First-principles data

When HgSrGeSe4 (Ama2, orthorhombic) is calculated with r²SCAN+rVV10, the electron effective mass along the c axis is 0.40 m_0, the effective electron mass in the a direction is 0.42 m_0 and the electron m* (∥ b) is 0.72 m_0.